DFT results

Formula, Symmetry, Functional, Result
tetragonal SrMg6Ga2, P4/mmm, r²SCAN, volume of the unit cell 211.4 Å³; number of atoms in the cell 9
monoclinic Na2S2O5, P2_1/m, r²SCAN, volume of the unit cell (Z = 2) 248.8 Å³; volume per atom 13.82 Å³
tetragonal Hf5In2Sn, I4/mmm, r²SCAN, volume of the unit cell (Z = 2) 342.9 Å³
β-Ag2CdI4, I-4, r2SCAN+rVV10, volume of the unit cell 509.6 Å³; number of formula units Z 2; volume per atom 36.40 Å³
monoclinic LuTiO3, Cc, r2SCAN+U, volume of the unit cell (60 atoms) 733.2 Å³
AuCuSn2, P-3m1, GGA-PBE, volume of the unit cell (4 atoms) 85.82 Å³; volume per atom 21.45 Å³
Sr4Li3AgTe4F4, I-42m, r²SCAN, volume of the unit cell (Z = 2) 712.6 Å³
TiCuGa2, P4/mmm, r²SCAN, volume of the unit cell 57.00 Å³; number of formula units Z 1; volume per atom 14.25 Å³
cubic In4As3Bi, P-43m, mBEEF, volume of the unit cell 247.3 Å³; number of atoms in the cell 8
monoclinic Os2Si, C2/m, r²SCAN, volume of the unit cell (12 atoms) 159.7 Å³
YNb2Ru3, P4/mmm, MACE-MPA-0 (machine-learned potential), volume of the unit cell 105.3 Å³; number of atoms in the cell 6
CaVSiO5, C2/c, r2SCAN+U, volume of the unit cell (Z = 4) 359.4 Å³
monoclinic Sb2SiS5, P2/c, r2SCAN+rVV10, volume of the unit cell (16 atoms) 430.2 Å³
Cs2LiAlCl6, Fm-3m, GGA-PBEsol, volume of the unit cell (Z = 4) 992.2 Å³
Na3PaF8, I4/mmm, r2SCAN+rVV10, volume of the unit cell 311.8 Å³; number of formula units Z 2
Mg10Al3Tl, Cm, GGA-PBE, volume of the unit cell (28 atoms) 616.7 Å³
tetragonal LaPtGa3, I4mm, r²SCAN, volume of the unit cell 200.3 Å³; number of atoms in the cell 10
HfRuCoSi, F-43m, HSE, volume of the unit cell (Z = 4) 224.8 Å³
orthorhombic Mn5NiSnGe, Amm2, GGA-PBE, volume of the unit cell 206.8 Å³; number of atoms in the cell 16
YNi2, Fd-3m, SevenNet-l3i5 (machine-learned potential), volume of the unit cell 370.4 Å³; number of formula units Z 8; volume per atom 15.43 Å³
cubic SnBi, Fm-3m, GGA-PBEsol, volume of the unit cell (8 atoms) 244.2 Å³
tetragonal SnPbS2, P4/mmm, vdW-DF-C09, volume of the unit cell 101.5 Å³; number of formula units Z 1
tetragonal LaTiO3, I4/mcm, vdW-DF, volume of the unit cell (Z = 4) 256.9 Å³
hexagonal SrO, P6_3/mmc, GGA-PBEsol, volume of the unit cell (4 atoms) 66.10 Å³; volume per atom 16.52 Å³